First-principles data

crystal  space group  case  theory  low-frequency dielectric constant
Mg2GeO4  Imma  at 12 GPa  GGA-PBEsol  7.9